Simulation summary

We ran PBEsol on As4O4Se3 (space group Amm2) and found that its cell volume (22 atoms) is 347.8 Å³.
We ran HSE06+D3 on Cl5CuTe (space group C2) and found that its cell volume is 347.8 Å³, its number of atoms in the cell is 14 and its volume per atom is 24.84 Å³.